W2B [I4/mcm] was studied in DFT-r2SCAN, where its unit cell volume equals 147.6 Å³ and its number of formula units Z equals 4.
WTi4CN4 [Imm2] was studied in SevenNet-0 (machine-learned potential), where its volume of the unit cell equals 195.9 Å³ and its number of atoms in the cell equals 20.
NiFeO2 [P4/mmm] was studied in MACE-MPA-0 (machine-learned potential), where its volume of the unit cell (Z = 1) equals 40.98 Å³ and its volume per atom equals 10.25 Å³.
Within PW91, hexagonal BiK3 [P6_3/mmc] is found to have a cell volume V (Z = 2) of 365.8 Å³ and a volume per atom of 45.72 Å³.
IrTb6Br10 [P-1] was studied in r²SCAN+rVV10, where its cell volume V (Z = 1) equals 526.8 Å³.
Within DFT-PBE, LiNbS3 [R-3c] is found to have a unit-cell volume (hexagonal axes) of 597.8 Å³, a number of formula units Z of 6 and a volume per atom of 19.93 Å³.
NiTaGe [Pnma] was studied in DFT-r2SCAN, where its cell volume (12 atoms) equals 167.6 Å³.
Within r²SCAN+rVV10, SnSrBa2Se4 [P2/m] is found to have a volume of the unit cell of 259.1 Å³ and a number of formula units Z of 1.
Within DFT-r2SCAN, Zn2Pt9Mg [P4/mmm] is found to have a volume of the conventional unit cell (12 atoms) of 178.8 Å³ and a volume per atom of 14.90 Å³.
Within optB86b-vdW, WAsBr [P-6m2] is found to have a cell volume V (12 atoms) of 242.0 Å³ and a volume per atom of 20.17 Å³.
MoCaSrTe4 [P2/m] was studied in DFT-r2SCAN, where its unit cell volume equals 1821 Å³ and its number of atoms in the cell equals 56.
ZrAg2K2Te4 [C222] was studied in revTPSS, where its unit cell volume equals 603.5 Å³ and its number of atoms in the cell equals 18.
ScCsSSe [R3m] was studied in SevenNet-l3i5 (machine-learned potential), where its unit cell volume (hexagonal axes) equals 334.3 Å³ and its number of atoms in the cell equals 12.
CoNiCu4 [Cm] was studied in EAM (force field), where its unit cell volume equals 140.4 Å³, its number of formula units Z equals 2 and its volume per atom equals 11.70 Å³.
AsP7 [R3] was studied in DFT-HSE06, where its unit cell volume (hexagonal axes, 24 atoms) equals 499.7 Å³.
Within DFT-HSE06, Pb2AlTaO6 [Fm-3m] is found to have a cell volume V of 481.5 Å³ and a number of atoms in the cell of 40.